Computed values

compound	symmetry	theory	remark	net moment per formula unit [μB]
RbNiO₂	Ima2	r²SCAN+U	-	0.00
Li₅Si₂BO₈	Pc	DFT (r2SCAN)	-	0.00
Nb₂MoZn₆	P3̄m1	DFT (r2SCAN)	-	0.00
Cs₂TlMnCl₆	Fm3̄m	revPBE	other calculations of this phase find no net moment	4.0
ZrTi2Ge	Cmcm	DFT (r2SCAN)	-	0.00
BeCo3O4	I-42m	WC	not the ground state	8.49
Ca3PtZn2	Pnma	DFT (r2SCAN)	-	0.00
CoAg₆Al	P4/mmm	SOGGA	-	0.00